Within r²SCAN, La2Pt4In3Si (P-4m2) is found to have a hyperbolic bandwidth of 0.00 eV and an average interband ε₂ between 800 and 2500 nm of 38.

Within r²SCAN, Au₃Zn₁₃ intermetallic (Amm2, #38) is found to have a hyperbolic bandwidth of 0.00 eV and an average interband ε₂ between 800 and 2500 nm of 81.

Within r²SCAN, NiIr₂Zn₅ intermetallic (I4/mmm, #139) is found to have a hyperbolic bandwidth of 0.00 eV and an average interband ε₂ between 800 and 2500 nm of 51.

Within r²SCAN, YScPtGa intermetallic (Amm2, #38) is found to have a hyperbolic bandwidth of 0.00 eV and an average interband ε₂ between 800 and 2500 nm of 41.

Within r²SCAN, yttrium rhodium germanide (Y₄Rh₃Ge) (Pmm2, #25) is found to have a hyperbolic bandwidth of 0.00 eV and an average interband ε₂ between 800 and 2500 nm of 42.

Within r²SCAN, Y₃Zn₉Sn₂ intermetallic (Immm, #71) is found to have a hyperbolic bandwidth of 0.00 eV and an average interband ε₂ between 800 and 2500 nm of 42.

MgAgZn₂ intermetallic (Pmmn, #59) was studied in r²SCAN, where its hyperbolic bandwidth equals 0.00 eV and its average interband ε₂ between 800 and 2500 nm equals 31.

Within r²SCAN, SrAu2In (P63/mmc) is found to have a hyperbolic bandwidth of 0.00 eV and an average interband ε₂ between 800 and 2500 nm of 26.

Within r²SCAN, CaAu₂Zn₉ intermetallic (I4₁/amd, #141) is found to have a hyperbolic bandwidth of 0.00 eV and an average interband ε₂ between 800 and 2500 nm of 55.

CaPtSi3 (I4mm) was studied in r²SCAN, where its hyperbolic bandwidth equals 0.00 eV and its average interband ε₂ between 800 and 2500 nm equals 39.

strontium rhodium titanium oxide (Sr₃RhTi₂O₉) (P4/mmm, #123) was studied in r²SCAN, where its hyperbolic bandwidth equals 0.62 eV and its average interband ε₂ between 800 and 2500 nm equals 0.48.

Within r²SCAN, Ca2NiIr3Si4 (P-4m2) is found to have a hyperbolic bandwidth of 0.00 eV and an average interband ε₂ between 800 and 2500 nm of 49.

Within r²SCAN, Sr₂RhPd₃Sn₄ intermetallic (P4̄m2, #115) is found to have a hyperbolic bandwidth of 0.00 eV and an average interband ε₂ between 800 and 2500 nm of 35.

Ag2Zn2Al3 (P21/c) was studied in r²SCAN, where its hyperbolic bandwidth equals 0.00 eV and its average interband ε₂ between 800 and 2500 nm equals 76.

Within r²SCAN, Al₃CuIrNiZr₃ (P6̄, #174) is found to have a hyperbolic bandwidth of 0.31 eV and an average interband ε₂ between 800 and 2500 nm of 34.

Within r²SCAN, Sc₄Pd₂In₅ intermetallic (P2/m, #10) is found to have a hyperbolic bandwidth of 0.00 eV and an average interband ε₂ between 800 and 2500 nm of 41.